## Co2IrW, slab cut parallel to the (010) plane, film thickness ca. 9 Å, Miller–Bravais indices {10-10} in the underlying hexagonal lattice
PBEsol+DMFT results
Sommerfeld coefficient γ: 20.592 mJ/(mol K²)

## HfFe2Sn3 in Cmmm
PBEsol+DMFT results
Sommerfeld coefficient γ: 16.458 mJ/(mol K²)

## tetragonal CuNd2O4 in I4/mmm, tetragonal, at a pressure of 3 GPa
PBEsol+DMFT results
Sommerfeld coefficient γ: 3.017 mJ/(mol K²)

## Zr2FeSi2 in C2/m
PBEsol+DMFT results
Sommerfeld coefficient γ: 7.300 mJ/(mol K²)

## tetragonal PdO in P4_2/mmc, tetragonal
PBEsol+DMFT results
Sommerfeld coefficient γ: 1.010 mJ/(mol K²)

## Nb6TeS in Pm-3
PBEsol+DMFT results
Sommerfeld coefficient γ: 14.400 mJ/(mol K²)

## tetragonal Al4FeCo3 in P4/mmm, tetragonal
PBEsol+DMFT results
Sommerfeld coefficient γ: 12.240 mJ/(mol K²)

## 1T-PdSe2, (11-20) facet, film thickness 3.8 Å
PBEsol+DMFT results
Sommerfeld coefficient γ: 4.029 mJ/(mol K²)

## trigonal Mo3TiS2Se4Te2 in P3m1, trigonal
PBEsol+DMFT results
Sommerfeld coefficient γ: 11.80 mJ/(mol K²)

## tetragonal Co4TiMg3 in P4/mmm, tetragonal
PBEsol+DMFT results
Sommerfeld coefficient γ: 17.496 mJ/(mol K²)

## Ni2Si in P-62m
PBEsol+DMFT results
Sommerfeld coefficient γ: 2.676 mJ/(mol K²)

## tetragonal Pd6YSb in P4/mmm, tetragonal
PBEsol+DMFT results
Sommerfeld coefficient γ: 11.968 mJ/(mol K²)

## trigonal CoFeTe2 in P-3m1, trigonal
PBEsol+DMFT results
Sommerfeld coefficient γ: 15.328 mJ/(mol K²)

## monoclinic SnAu4Pd in C2/m, monoclinic
PBEsol+DMFT results
Sommerfeld coefficient γ: 4.248 mJ/(mol K²)

## tetragonal AlPtAgTi in I-4m2, tetragonal
PBEsol+DMFT results
Sommerfeld coefficient γ: 4.660 mJ/(mol K²)

## orthorhombic MoTaAsP in Imm2, orthorhombic, ε_[100] = +0.75%, uniaxial
PBEsol+DMFT results
Sommerfeld coefficient γ: 3.648 mJ/(mol K²)